First-principles data

Formula & Symmetry & Functional & Remark & Result \\
\hline
BiSbSeTe$_{2}$ & C2/m, No. 12 & PBE+D3(BJ) & - & cell volume V 611.8 Å³; number of atoms in the cell 20; volume per atom 30.59 Å³ \\
La$_{2}$PdAuSi$_{4}$ & Amm2, No. 38 & MACE-MPA-0 (machine-learned potential) & - & unit-cell volume 328.3 Å³; number of formula units Z 2; volume per atom 20.52 Å³ \\
wurtzite aluminium arsenide & P6$_{3}$mc, No. 186 & PET-OMat-S (machine-learned potential) & - & unit cell volume (Z = 2) 94.23 Å³; volume per atom 23.56 Å³ \\
Cs$_{2}$Co$_{2}$Te$_{2}$Cl & I4/mmm, No. 139 & r2SCAN+rVV10 & - & volume of the conventional unit cell 406.1 Å³; number of atoms in the cell 14 \\
BaCaNi$_{2}$Si$_{2}$ & P4mm, No. 99 & PBEsol & - & cell volume V 131.9 Å³; number of atoms in the cell 6; volume per atom 21.98 Å³ \\
YbAgRuSi$_{2}$ & F222, No. 22 & r2SCAN & doubtful & cell volume V 341.8 Å³; number of atoms in the cell 20 \\
Mg2ScPd3 & P4/mmm & PET-OMat-S (machine-learned potential) & - & unit cell volume (6 atoms) 101.7 Å³ \\
CaRhAl & Pnma & r2SCAN & - & unit cell volume (Z = 4) 231.7 Å³; volume per atom 19.31 Å³ \\
Mo$_{6}$PtRh & Pm-3, No. 200 & LDA & - & unit cell volume 118.2 Å³; number of formula units Z 1 \\
alpha-germanium monotelluride & - & r2SCAN+rVV10 & - & conventional cell volume (hexagonal axes, Z = 3) 163.0 Å³; volume per atom 27.16 Å³ \\
Mn$_{4}$GaS$_{5}$ & I4/m, No. 87 & r2SCAN & - & volume of the unit cell 347.8 Å³; number of formula units Z 2 \\
Fe4AlGe & P3m1 & OFR2 & - & unit cell volume 68.04 Å³; number of formula units Z 1 \\
Sc2Te2Se & Cc & AM05 & - & unit cell volume 553.6 Å³; number of atoms in the cell 20 \\
Ge3Si11 & Imm2 & GFN1-xTB (tight binding) & - & volume of the conventional unit cell 628.6 Å³; number of atoms in the cell 28 \\
K$_{14}$Fe$_{2}$O$_{9}$ & P1, No. 1 & PBE+U & - & conventional cell volume (25 atoms) 570.0 Å³ \\
SrSb & Immm, No. 71 & PBEsol & - & cell volume V (8 atoms) 305.5 Å³ \\